Zn2YLaAs2O2 (P4mm) was studied in r²SCAN, where its mean phonon frequency (La) equals 134 cm-1, its mean phonon frequency (Y) equals 163 cm-1, its mean phonon frequency (Zn) equals 132 cm-1, its mean phonon frequency (As) equals 151 cm-1 and its mean phonon frequency (O) equals 390 cm-1.